Ni2Co3 (P4/mmm, #123) was studied in r2SCAN meta-GGA, where its density of states at the Fermi energy equals 0.68 per eV per atom. IrInSb (F-43m) was studied in r2SCAN meta-GGA, where its density of states at the Fermi energy equals 0.44 per eV per atom. Within r2SCAN meta-GGA, Cu5Au2Ge (I4/mmm) is found to have a density of states at the Fermi energy of 0.29 per eV per atom. Ga2IrSr (Pmmn, #59) was studied in r2SCAN meta-GGA, where its density of states at the Fermi energy equals 0.48 per eV per atom.